[BSE on r2SCAN] Al2MgN4Si (#121): nitrogen K-edge XANES linear dichroic signal = 0.86 Mb, BSE core-exciton binding energy of the first N K-edge peak = -1.2 eV